Cl₂H₂P [P1]
functional: r²SCAN+D4
volume of the unit cell (Z = 2): 193.7 Å³
volume per atom: 19.37 Å³

Ti3CN2 [C2/m]
functional: PBEsol
volume of the unit cell (Z = 4): 227.8 Å³
volume per atom: 9.493 Å³

CoNi₂Cu₂ intermetallic [P3̄m1]
functional: PET-OMat-S (machine-learned potential)
volume of the unit cell: 55.81 Å³
number of atoms in the cell: 5

zinc blende ZnS [F4̄3m]
functional: LDA
volume of the unit cell: 149.2 Å³
number of formula units Z: 4
volume per atom: 18.65 Å³

chalcopyrite BeSiN2 [I-42d]
functional: SCAN
volume of the unit cell: 132.7 Å³
number of atoms in the cell: 16

barium diselenide [Cmcm]
functional: PET-OMat-S (machine-learned potential)
volume of the unit cell (Z = 4): 447.4 Å³

Ba2Ca3Bi3O12 [P-62m]
functional: r2SCAN
volume of the unit cell (20 atoms): 304.8 Å³

copper zinc zirconium selenide Cu₂ZnZrSe₄ [Aem2]
functional: PBEsol
volume of the unit cell (Z = 4): 720.8 Å³

uranium platinum silicide UPt₂Si₂ [P4/nmm]
functional: PBEsol
volume of the unit cell (10 atoms): 168.6 Å³

LiN₄TiVZn [Pc]
functional: r2SCAN
volume of the unit cell (Z = 2): 164.5 Å³
volume per atom: 10.28 Å³

V5Ga [Cmmm]
functional: HSE06
volume of the unit cell (12 atoms): 159.5 Å³
volume per atom: 13.29 Å³

titanium molybdenum boride TiMoB₃ [Cmcm]
functional: SevenNet-0 (machine-learned potential)
volume of the unit cell (Z = 4): 189.2 Å³